First-principles data

Crystal	Symmetry	Theory	Result
RhNbSb	#216	optPBE-vdW	cell volume (Z = 4) 242.4 Å³; volume per atom 20.20 Å³
MoNbN2	#156	AM05	cell volume 122.5 Å³; number of formula units Z 3